| Compound | Symmetry | Method | Result |
|---|---|---|---|
| ZnIn2SnN4 | I-4 | r2SCAN meta-GGA | unit cell volume 232.3 Å³; number of atoms in the cell 16 |
| ScW7Mo24 | Fm-3m | r2SCAN meta-GGA | unit cell volume 2021 Å³; number of atoms in the cell 128; volume per atom 15.79 Å³ |